compound  symmetry  method  unit cell volume [Å³]  number of atoms in the cell  volume per atom [Å³]
Si3GeO8  C2  PBEsol  354.7  24  14.78